Calculated properties

crystal	symmetry	functional	result
AgAu4Nb	No. 123	r2SCAN	distance to the convex hull 11 meV/atom; cohesive energy (E_coh) 3.94 eV/atom; N(E_F) 0.46 per eV per atom; bare electronic specific heat coefficient γ 6.48 mJ/(mol K²); density 15.67 g/cm³; formation energy per atom including spin-orbit coupling -0.115 eV/atom
Sr2Rh3Sb	P63/mmc	r2SCAN	distance to the convex hull 98 meV/atom; cohesive energy (E_coh) 4.25 eV/atom; N(E_F) 0.58 per eV per atom; bare electronic specific heat coefficient γ 8.16 mJ/(mol K²); density 8.20 g/cm³; formation energy per atom including spin-orbit coupling -0.504 eV/atom
BaSn3Y	No. 63	r2SCAN	distance to the convex hull 86 meV/atom; cohesive energy (E_coh) 3.86 eV/atom; N(E_F) 0.46 per eV per atom; bare electronic specific heat coefficient γ 5.40 mJ/(mol K²); density 5.91 g/cm³; formation energy per atom including spin-orbit coupling -0.676 eV/atom
Ga4Sc2Zn3	No. 64	r2SCAN	distance to the convex hull 72 meV/atom; cohesive energy (E_coh) 3.03 eV/atom; N(E_F) 0.35 per eV per atom; bare electronic specific heat coefficient γ 7.38 mJ/(mol K²); density 6.23 g/cm³